First-principles data

Co₄Pt (space group I4/m); PET-OMat-S (machine-learned potential); volume of the conventional unit cell: 119.3 Å³; number of atoms in the cell: 10
Na₂Be₂AsP (space group Pmma); HSEsol; conventional cell volume: 194.2 Å³; number of atoms in the cell: 12; volume per atom: 16.18 Å³
B2 TiCo (space group Pm-3m); EAM (force field); unit cell volume (Z = 1): 28.36 Å³
Co₅O₈ (space group P-3m1); r²SCAN+U+rVV10; unit-cell volume (Z = 3): 372.1 Å³
LaInSe₂ (space group Amm2); r²SCAN+rVV10; unit cell volume: 209.5 Å³; number of atoms in the cell: 8
ordered Hg₀.₅Mg₀.₅Se (space group P3m1); PET-OMat-S (machine-learned potential); cell volume (16 atoms): 462.2 Å³
L12 CrPt3 (space group Pm-3m); r²SCAN+rVV10; volume of the unit cell: 58.44 Å³; number of atoms in the cell: 4
Ba₃La₂Cr₂Ti₃O₁₅ (space group Cmmm); r²SCAN+U; volume of the unit cell: 616.5 Å³; number of formula units Z: 2
Sr₈Pa₃IrF₄₄ (space group P1); HSEsol; volume of the conventional unit cell (Z = 1): 863.5 Å³
CoTa₂F₁₂·2H₂O (space group P-1); r²SCAN+rVV10; conventional cell volume (Z = 1): 256.6 Å³
fcc Ag; GFN1-xTB (tight binding); cell volume (4 atoms): 75.69 Å³
Ca7Be (space group P-6m2); DFT-r2SCAN; unit cell volume (8 atoms): 303.4 Å³